Within Slack's formula on r2SCAN's elastic constants, CuSrNa₂F₇ in Cmmm, no. 65 is found to have a lattice thermal conductivity at 300 K from the Slack model of 3.7 W/m-K.